{"compound": "Ca2Al2O5", "space_group": "Ima2", "method": "r2SCAN+U ΔSCF, scaled to measurement", "estimated lowest 4f→5d absorption energy of Ce³⁺ [eV]": 3.53}
{"compound": "GdPdPtIn", "space_group": "P63mc", "method": "r2SCAN", "unscreened Drude plasma energy [eV]": 4.78, "minimum unscreened plasma energy over polarizations [eV]": 4.10, "lowest plasmon energy [eV]": 12.00, "LSPR quality factor −ε′/ε″ (λ = 633 nm)": 0.40, "fraction of incident sunlight absorbed by an opaque specimen [%]": 39, "visible light transmittance of a 10 nm film [%]": 42}
{"compound": "TlUO3", "space_group": "Pm-3m", "method": "r2SCAN", "theoretical energy band gap [eV]": 1.5}
{"compound": "Be5Se4S", "space_group": "R3m", "method": "r2SCAN+rVV10", "B_0 [GPa]": 84}
{"compound": "Ba2BiSb2", "space_group": "Immm", "method": "PBEsol + spin-orbit coupling", "electron–phonon coupling constant λ": 0.83, "proportion of the total e-ph coupling strength λ carried by the three lowest-lying branches [%]": 38, "critical temperature for superconductivity [K]": 3.2, "anisotropic T_c [K]": 3.5, "McMillan T_c [K]": 3.4, "Tc (Allen-Dynes) [K]": 3.5}
{"compound": "tetragonal intermetallic YAu2In2", "space_group": "#139", "method": "vdW-DF3-opt2", "enthalpy of formation [eV/atom]": -0.5}
{"compound": "monoclinic As3Cd2SbSi2", "space_group": "#5", "method": "PBEsol", "B_0 [GPa]": 62}
{"compound": "trigonal cadmium zinc telluride CdZn7Te8", "space_group": "#156", "system": "substitutional gallium on the zinc site (GaZn) (site 5 of 7), 1/21 substitution", "method": "r2SCAN+D3(BJ)", "remark": "doubtful: it includes the strain energy of another functional's geometry", "ΔE_sub [eV]": 1.3}
{"compound": "tetragonal intermetallic YFe8Al4", "space_group": "#139", "method": "r2SCAN", "magnetic polarization J [T]": 1.21, "spin polarization at E_F [%]": -27}
{"compound": "DyAu2Si2", "space_group": "I4/mmm", "method": "r2SCAN", "B_0 [GPa]": 129}
{"compound": "orthorhombic BiMg2O6P", "space_group": "#63", "method": "r2SCAN", "first-order pressure coefficient of the electronic gap [meV/GPa]": 20.4, "theoretical dE_g/d ln V [eV]": -1.91, "theoretical direct-gap volume deformation potential a_V [eV]": -1.93, "incompressibility K [GPa]": 93.5}
{"compound": "cubic intermetallic MnNi2", "space_group": "#227", "method": "LDA", "remark": "not the ground state", "electronic density of states near the Fermi level (within about 0.2 eV) [states/eV per atom]": 1.037, "spin polarisation in the vicinity of the Fermi level [%]": -44.28, "largest local spin magnetic moment μ_spin [μ_B]": 3.326}
{"compound": "K3Ho2YSe6", "space_group": "C2/m", "method": "r2SCAN+rVV10", "remark": "4f levels left out", "E_above_hull [meV atom⁻¹]": 0.0, "volumetric mass density [g/cm³]": 4.95}
{"compound": "orthorhombic intermetallic ScNiAl2", "space_group": "#63", "method": "r2SCAN", "modulus of rigidity (G) [GPa]": 72.8, "Young's modulus E [GPa]": 180, "Poisson ratio": 0.24, "volumetric mass density [g/cm³]": 4.15, "incompressibility K [GPa]": 113, "universal elastic anisotropy (A_U)": 0.53}
{"compound": "orthorhombic strontium zirconium oxide Sr2ZrO4", "space_group": "#55", "system": "interstitial strontium (Sr(i)), in the growth limit that most favours this defect", "method": "r2SCAN with HSE06 band edges", "remark": "further charges may be stable", "formation energy E_f of the defect with charge +2 for a Fermi level at the top of the valence band [eV]": -4.29, "formation energy E_f of the defect with charge 0 for a Fermi level at the top of the valence band [eV]": 4.53}
{"compound": "trigonal HfMgO6Te", "space_group": "#163", "method": "r2SCAN", "splitting of the top two valence bands [eV]": 0.00}